Simulation summary

compound  space group  case  theory  remark  computed band gap [eV]  observed
orthorhombic Pr6N3S4Br  No. 62  -  HSE06  4f levels left out  2.09  -
La3Ni2Rh7  R-3m  -  r²SCAN  -  0.00  -
cubic Cs2TlVBr6  No. 225  -  HSE06  -  2.30  -
SiGeO4  P1  at 6 GPa  HSE06  -  6.62  -
triclinic Pd2Pt2Cu5  No. 2  -  r²SCAN  -  0.00  -
tetragonal RhBi4  No. 125  -  r2SCAN+rVV10  -  0.00  RhBi4 (hexagonal): band gap 0 eV (a metal, no gap)
monoclinic C14H18O3  No. 4  -  HSE06  -  4.37  -
orthorhombic Na2In  No. 20  -  HSE06  -  0.00  -
trigonal ordered Cd0.875Zn0.125S0.75Se0.25  No. 156  -  LDA  -  0.51  -
RuO2  Pbcn  -  r²SCAN  -  0.00  RuO2 (phase not stated): band gap 0 eV (metallic, no gap)
rhombohedral Lu2Te3  No. 166  -  HSE06+D3(BJ)  -  1.56  -
rhombohedral Mg3Ga2O6  No. 160  -  HSE06  -  4.22  -
MgHgTe2  I-42d  -  HSE06  -  1.57  -
orthorhombic GeS  -  geometry: r2SCAN-rVV10  r2SCANh  -  1.77  band gap 1.77 eV (B16)
tetragonal Nb2Pt  No. 129  -  r²SCAN  -  0.00  Nb2Pt (P42/mnm): band gap 0 eV (a metal, no gap)
cubic Li3Mn4PaO12  No. 204  -  HSE06  -  2.18  -
monoclinic ordered GeS0.5Te0.5(100) surface  No. 11  11.5-Å-thick slab  PBEsol  doubtful: the cells may differ in a second way, such as a distortion that only some of them made, so their differences needn't come from the stated change  0.72  -
Na2LaInF8  Pmmm  -  HSE06  -  6.75  -
trigonal Al(PO3NH3)(SO4)  No. 143  -  HSE06  -  7.83  -
rhombohedral Mg4Nb2WO12  No. 148  -  HSE06  -  4.43  -
monoclinic Rb2HfSi2O7  No. 11  -  HSE06  -  6.51  -
triclinic HfZr2CrC4  No. 1  Cm ordering  HSE03  -  0.00  -
La5AsTe4  I4/mmm  -  HSE06  -  0.00  -
monoclinic Mg4ZnCdO6  No. 12  -  WC  -  2.41  -
rhombohedral Au3AgSn3(0001) surface  No. 148  11.5-Å-thick slab  HSE06  -  0.00  -
Pu2Pd2In  P4/mbm  (100) surface, 3.7 Å film  r²SCAN  not the ground state  0.00  -
DyMnO3  P63cm  -  HSE06  4f levels left out  2.60  -
orthorhombic Lu2W3O12  -  -  HSE06  -  6.23  -
Sc7Cl10  C2/m  -  HSE06  -  0.53  -
Nb4Co3Ni3Cu2  Pm  on the lattice of Nb4Co3Ni3Al2  HSE06  -  0.00  -
V6MoW3  Amm2  -  PBEsol  -  0.00  -
tetragonal RhAu8(001) surface  No. 139  6.1-Å-thick slab  PBEsol  -  0.00  -